According to HSE06, orthorhombic LuLaO3 has a volume per atom of 14.7 Å^3/atom.
According to r2SCAN+U, a random alloy of LuNi0.25Co0.75O3 (Pnma) has a volume per atom of 10.1 Å^3/atom.
According to PBEsol, orthorhombic CrYO3 (uniaxially strained by -0.8% along [100]) (remark: not the ground state) has a volume per atom of 10.7 Å^3/atom.
At the r2SCAN+rVV10 level, Bi2Pd4Ba3Sb2 (P-3m1) shows a volume per atom of 29.4 Å^3/atom.
At the r²SCAN level, AlZnBO4 (I-4) shows a volume per atom of 10.1 Å^3/atom.
According to MEAM (force field), AlNiTi6 (Pm-3) (biaxial ε_∥ = +0.5%, (001) plane) has a volume per atom of 16.4 Å^3/atom.
At the r²SCAN level, CaSnF6 (Fm-3m) shows a volume per atom of 18.7 Å^3/atom.
At the PET-MAD-S 1.6 (machine-learned potential) level, InAuAgBa2 (Imm2) shows a volume per atom of 31.1 Å^3/atom.